Computed values

According to r²SCAN, PtIr2Fe2Mn (C2/m, No. 12) has a formation energy of -0.30 eV/atom.
At the r2SCAN+rVV10 level, MoOBr3 (P42nm, No. 102) shows a formation energy of -1.08 eV/atom. Experiment gives MoOBr3 (phase not stated) a formation enthalpy of -464 kJ/mol.
According to r2SCAN+rVV10, InTaS2 (P-6m2) has a formation energy of -1.02 eV/atom.
At the HSE level, Be3Cs2S4 (Ibam, No. 72) shows a formation energy of -1.21 eV/atom.
According to GGA-PBEsol, MoHfSi (P3m1, No. 156) has a formation energy of -0.12 eV/atom.
According to r2SCAN+D4, AlSbI5 (C2/m, No. 12) has a formation energy of -0.53 eV/atom.
According to GGA-PBEsol, NbAlCO (P3m1, No. 156) has a formation energy of -0.88 eV/atom.
According to PET-OMat-S (machine-learned potential), Ga3AlY2N6 (P1, No. 1) has a formation energy of -1.00 eV/atom.
According to r²SCAN, TcLiO4 (P21/c, No. 14) has a formation energy of -1.78 eV/atom.
According to GGA-PBE, MoVCrO7 (P-1, No. 2) has a formation energy of -2.13 eV/atom.
At the r2SCAN+rVV10 level, AlLuCl6 (R3, No. 146) shows a formation energy of -2.22 eV/atom.
At the r²SCAN level, Ti2CSi (Pmc21, No. 26) shows a formation energy of -0.55 eV/atom.